First-principles data

Pt3Te4(0001)/ZrSiO4(100) stack by r2SCAN+rVV10 (remark: this method failed a lab check: work of separation) -> work of separation per unit area 0.37 J/m2
MgO(100)/CuGaS2(110) stack by r2SCAN+rVV10 -> work of separation per unit area 0.438 J/m2, shortest interatomic distance across the interface 1.92 Å, interfacial dipole -1.23 eV
PbF2(111)/BeS(111)B stack, coincidence cell 2 by r2SCAN+rVV10 -> work of separation per unit area 1.22 J/m2, shortest interatomic distance across the interface 1.56 Å, interfacial dipole -1.21 eV
Na(110)/Sr-terminated SrSnO3(010) (orthorhombic perovskite type) by r2SCAN+rVV10 (remark: this method failed its lab check) -> interface separation energy 0.61 J/m2, W_adh (upper limit 2 × metal surface energy) 0.53 J/m2, angle of contact 0 deg
hexagonal CdS(11-20)/CaWO4(112) stack by r2SCAN+rVV10 -> work of separation per unit area 0.676 J/m2, shortest interatomic distance across the interface 2.29 Å, interfacial dipole 0.0706 eV
ZnSnAs2(100)/CdSnAs2(100) stack, coincidence cell 2 by r2SCAN+rVV10 -> work of separation per unit interface area 1.74 J/m2, shortest interatomic distance across the interface 2.48 Å
AuSn4(001)/trigonal La2O3(0001) stack by r2SCAN+rVV10 (remark: this method failed a lab check: work of separation) -> work of separation per unit area 0.619 J/m2
Zr(0001)/La2Si2O7(011) stack by r2SCAN+rVV10 (remark: this method failed a lab check: work of separation) -> work of separation per unit area 1.41 J/m2
NaBr(100)/InGaAs2(001) [zincblende (100)] stack by r2SCAN+rVV10 -> work of separation per unit area 0.471 J/m2, shortest interatomic distance across the interface 3.07 Å, interfacial dipole -0.917 eV
Fm-3m Cs2GeF6(111) on P63mc ZnO(10-10) by r2SCAN+rVV10 -> work of separation per unit area 0.561 J/m2, shortest interatomic distance across the interface 2.36 Å, interfacial dipole -1.86 eV
IrO2(100)/AlGaN2(100) [wurtzite (11-20)] stack by r2SCAN+rVV10 (remark: this method failed a lab check: work of separation) -> work of separation per unit area 2.53 J/m2
PbS(110)/ZnSb(010) stack by r2SCAN+rVV10 -> work of separation per unit area 0.57 J/m2, shortest interatomic distance across the interface 2.29 Å